{"formula": "CdGaON", "sg": "Pca21, orthorhombic", "case": "temp. 600 K", "xc": "r2SCAN", "frequency below which heat is carried (50%) [cm-1]": 54, "frequency below which heat is carried (90%) [cm-1]": 184}
{"formula": "Rh2Al5", "sg": "P63/mmc, hexagonal", "case": "temp. 300 K", "xc": "r2SCAN", "frequency below which heat is carried (50%) [cm-1]": 67, "frequency below which heat is carried (90%) [cm-1]": 149}
{"formula": "wurtzite boron monoarsenide", "case": "temp. 300 K", "xc": "r2SCAN", "frequency below which heat is carried (50%) [cm-1]": 185, "frequency below which heat is carried (90%) [cm-1]": 245}
{"formula": "Na2Ni(SeO4)2·2H2O", "sg": "P-1, triclinic", "case": "temp. 300 K", "xc": "r2SCAN+U", "frequency below which heat is carried (50%) [cm-1]": 59, "frequency below which heat is carried (90%) [cm-1]": 143}
{"formula": "Zn3Al2S6", "sg": "R3, rhombohedral", "case": "temp. 600 K", "xc": "r2SCAN", "frequency below which heat is carried (50%) [cm-1]": 41, "frequency below which heat is carried (90%) [cm-1]": 87}
{"formula": "palladium(IV) fluoride (PdF4)", "sg": "Fdd2, orthorhombic", "case": "temp. 300 K", "xc": "r2SCAN", "frequency below which heat is carried (50%) [cm-1]": 50, "frequency below which heat is carried (90%) [cm-1]": 141}
{"formula": "TiP2S6", "sg": "Fdd2, orthorhombic", "case": "temp. 300 K", "xc": "r2SCAN", "frequency below which heat is carried (50%) [cm-1]": 35, "frequency below which heat is carried (90%) [cm-1]": 104}
{"formula": "copper(II) titanate (CuTiO3)", "sg": "P-1, triclinic", "case": "temp. 300 K", "xc": "r2SCAN", "frequency below which heat is carried (50%) [cm-1]": 70, "frequency below which heat is carried (90%) [cm-1]": 220}